Simulation summary

## ScCoNiSn (F4̄3m)
r2SCAN meta-GGA results
Sc 3d electron count per atom (filled states): 2.1
centre of gravity of the occupied Sc 3d states with respect to the Fermi energy: -2.47 eV
Co 3d electron count per atom (filled states): 7.9
centre of gravity of the occupied Co 3d states with respect to the Fermi energy: -2.39 eV
Ni 3d electron count per atom (filled states): 8.9
centre of gravity of the occupied Ni 3d states with respect to the Fermi energy: -2.40 eV

## Zr₅Te₄ (I4/m)
r2SCAN meta-GGA results
formation energy: -0.96 eV atom⁻¹

## CuAg₃Au₄ (I4/mmm)
r2SCAN meta-GGA results
elastic stiffness constant C11: 154 GPa
elastic stiffness constant C12: 121 GPa
elastic stiffness constant C13: 122 GPa
elastic stiffness constant C33: 158 GPa
elastic stiffness constant C44: 42.1 GPa
elastic stiffness constant C66: 35.6 GPa

## AlAsS₃ (C2/m), electron transport
r²SCAN+SOC results
peak thermoelectric power factor per relaxation time at 300 K: 19 ×10¹⁰ W/(m K² s)
peak thermoelectric power factor per relaxation time at 600 K: 42 ×10¹⁰ W/(m K² s)
peak thermoelectric power factor per relaxation time at 900 K: 65 ×10¹⁰ W/(m K² s)